Computed values

[r2SCAN+rVV10] H-phase Ti₂AlN(0001) deposited on cubic ZrO₂(111) (remark: this method failed a lab check: work of separation): work of separation (WoS) = 2.20 J/m2
[r2SCAN+rVV10] tetragonal Ti₅Se₄(100) deposited on CuAu-I-type MnPt(110): work of separation (WoS) = 1.54 J/m2, minimum distance across the interface d_min = 2.50 Å, work function of Ti₅Se₄ minus that of MnPt = -0.96 eV
[r2SCAN+rVV10] rhombohedral As(0001) deposited on orthorhombic Pd₂B(010): work of separation (WoS) = 1.25 J/m2, minimum distance across the interface d_min = 2.42 Å, work function of As minus that of Pd₂B = -0.21 eV
[r2SCAN+rVV10] B2 PrCd(111) deposited on trigonal HfS₂(0001) (remark: this method failed a lab check: work of separation): work of separation (WoS) = 1.53 J/m2
[r2SCAN+rVV10] tetragonal InGaSb₂(100) [zincblende (110)] deposited on orthorhombic Ba₅Sb₄(201): work of separation (WoS) = 0.919 J/m2, minimum distance across the interface d_min = 2.93 Å, interface dipole potential = 1.58 eV
[r2SCAN+rVV10] orthorhombic CaTiO₃(010) deposited on tetragonal Cu₂ZnGeS₄(001): work of separation (WoS) = 0.949 J/m2, minimum distance across the interface d_min = 1.91 Å, interface dipole potential = -1.89 eV
[r2SCAN+rVV10] cubic AlP(111)A deposited on cubic GaP(111)B, fit 3: interfacial separation energy per unit area = 3.03 J/m2, closest atomic contact across the interface = 2.35 Å, interface dipole energy = -0.63 eV
[r2SCAN+rVV10] orthorhombic AuSn₄(010) deposited on monoclinic ZrO₂(111̄) (remark: this method failed a lab check: work of separation): work of separation (WoS) = 0.570 J/m2
[r2SCAN+rVV10] face-centered cubic Pd(111) deposited on trigonal BaMg₂Sb₂(0001) (remark: this method failed a lab check: work of separation): work of separation (WoS) = 2.34 J/m2
[r2SCAN+rVV10] tetragonal Ag₂BaGeS₄(001) deposited on tetragonal SrO₂(001): work of separation (WoS) = 0.437 J/m2, minimum distance across the interface d_min = 2.58 Å, interface dipole potential = 0.735 eV
[r2SCAN+rVV10] trigonal MgO₂H₂(0001) deposited on trigonal SrMg₂Bi₂(0001): work of separation (WoS) = 0.539 J/m2, minimum distance across the interface d_min = 2.14 Å, interface dipole potential = -2.98 eV
[r2SCAN+rVV10] body-centered cubic Nb(110) deposited on tetragonal Co₂B(211): work of separation (WoS) = 5.07 J/m2, minimum distance across the interface d_min = 2.25 Å, work function of Nb minus that of Co₂B = -0.300 eV
[r2SCAN+rVV10] tetragonal Si₃Ge(112) [diamond structure (110)] deposited on cubic Cu₃TaSe₄(110): work of separation (WoS) = 1.02 J/m2, minimum distance across the interface d_min = 2.29 Å, interface dipole potential = 0.880 eV
[r2SCAN+rVV10] hexagonal Mg(101̄0) deposited on 4H SiC(101̄0), fit 3 (remark: this method failed a lab check: work of separation): work of separation (WoS) = 2.50 J/m2
[r2SCAN+rVV10] cubic TmAu(111) deposited on monoclinic In₂Ge₂O₇(010) (remark: this method failed a lab check: work of separation): work of separation (WoS) = 3.08 J/m2
[r2SCAN+rVV10] Cmcm Gd3NbO7(100) on R-3 ZnTiO3(10-14): work of separation (WoS) = 1.58 J/m2, minimum distance across the interface d_min = 1.90 Å, interface dipole potential = -2.05 eV
[r2SCAN+rVV10] monoclinic Pd₅B₂(100) deposited on hexagonal Ru(0001), fit 4: work of separation (WoS) = 3.85 J/m2, minimum distance across the interface d_min = 2.11 Å, work function of Pd₅B₂ minus that of Ru = -0.320 eV
[r2SCAN+rVV10] P-3m1 Ti2O(01-11) on Pmc21 AlGaN2(010) [wurtzite (10-10)] (remark: this method failed a lab check: work of separation): work of separation (WoS) = 2.57 J/m2
[r2SCAN+rVV10] cubic SiGe(110) deposited on cubic CuCl(110): work of separation (WoS) = 1.10 J/m2, minimum distance across the interface d_min = 2.27 Å, interface dipole potential = 0.485 eV
[r2SCAN+rVV10] Pbcn V2C(010) on Fd-3m LuRh2(111), fit 2: work of separation (WoS) = 4.45 J/m2, minimum distance across the interface d_min = 2.07 Å, work function of V₂C minus that of LuRh₂ = -1.70 eV
[r2SCAN+rVV10] CsCl-type VTc(110) deposited on hexagonal Ti₂AlC(0001): work of separation (WoS) = 5.27 J/m2, minimum distance across the interface d_min = 2.59 Å, work function of VTc minus that of Ti₂AlC = -0.0195 eV
[r2SCAN+rVV10] B1 MgO(100) deposited on orthorhombic KAs(001): work of separation (WoS) = 0.293 J/m2, minimum distance across the interface d_min = 2.67 Å, interface dipole potential = 0.827 eV
[r2SCAN+rVV10] FeSi-type PdGa(100) deposited on polar orthorhombic ZrO₂(100) (remark: this method failed a lab check: work of separation): work of separation (WoS) = 0.902 J/m2
[r2SCAN+rVV10] film of K(110) on Al-terminated Ti₂AlN(0001): interfacial cleavage energy = 0.74 J/m2, work of adhesion (capped at twice the metal surface energy) = 0.26 J/m2, contact angle (CA) = 0 °, interfacial spacing d = 3.12 Å
[r2SCAN+rVV10] monoclinic Nb₂Se(001) deposited on tetragonal Mo₃B₂(100): work of separation (WoS) = 2.39 J/m2, minimum distance across the interface d_min = 2.33 Å, work function of Nb₂Se minus that of Mo₃B₂ = -0.93 eV
[r2SCAN+rVV10] hexagonal Nb₄AlC₃(0001) deposited on tetragonal PaAs₂(001): work of separation (WoS) = 3.35 J/m2, minimum distance across the interface d_min = 2.64 Å, work function of Nb₄AlC₃ minus that of PaAs₂ = -0.10 eV
[r2SCAN+rVV10] rhombohedral LaSb₅O₁₂(101̄4) deposited on half-Heusler NbFeSb(110): work of separation (WoS) = 2.45 J/m2, minimum distance across the interface d_min = 1.89 Å, interface dipole potential = 0.16 eV
[r2SCAN+rVV10] hexagonal Tb(0001) deposited on orthorhombic Zn₂SnO₄(101) [spinel (111)] (remark: this method failed a lab check: work of separation): work of separation (WoS) = 2.95 J/m2
[r2SCAN+rVV10] cubic ZnS(110) deposited on orthorhombic SiS₂(110), fit 2: work of separation (WoS) = 0.163 J/m2, minimum distance across the interface d_min = 3.44 Å, interface dipole potential = 0.153 eV
[r2SCAN+rVV10] R-3m Ge4As2Te7(0001) on P21/c TaON(100): work of separation (WoS) = 0.324 J/m2, minimum distance across the interface d_min = 2.97 Å, interface dipole potential = -0.584 eV
[r2SCAN+rVV10] hexagonal MoSe₂(0001) deposited on rhombohedral CuGaO₂(112̄0): work of separation (WoS) = 0.49 J/m2, minimum distance across the interface d_min = 2.84 Å, interface dipole potential = -0.12 eV
[r2SCAN+rVV10] rhombohedral double perovskite Ba₂BiSbO₆(101̄4) deposited on cubic CdSe(110): work of separation (WoS) = 0.839 J/m2, minimum distance across the interface d_min = 2.21 Å, interface dipole potential = -1.26 eV